1. GaSc₂Sr₂BaLiAs₂O₅ in I4̄m2: DFT (r2SCAN) energy separation to the next band at the valence band maximum 0.00 eV, smallest separation ΔE_min to the next band for near-edge hole states 0.00 eV, absolute VBM offset between spin channels 0.00 eV